Rb2MnBr4 (I4/mmm); r²SCAN+U+rVV10 and HSE06; highest polar longitudinal frequency: 216 cm-1
lutetium carbodiimide (R32, rhombohedral); r2SCAN; highest polar longitudinal frequency: 2267 cm-1
CuAuF5 (P-1, triclinic); r²SCAN and HSE06; highest polar longitudinal frequency: 667 cm-1
Co2TiO4 (Imma); r²SCAN+U and HSE06; highest polar longitudinal frequency: 736 cm-1
Nd3UO6Cl3 (P6_3/m, hexagonal); r2SCAN; highest polar longitudinal frequency: 601 cm-1
PdSnF6 (P-31c, trigonal); r²SCAN and HSE06; highest polar longitudinal frequency: 626 cm-1
potassium neodymium tetraphosphate (P2_1, monoclinic); r2SCAN; highest polar longitudinal frequency: 1330 cm-1
Cs2CuCl4 (Pnma); r²SCAN+rVV10 and HSE06; highest polar longitudinal frequency: 328 cm-1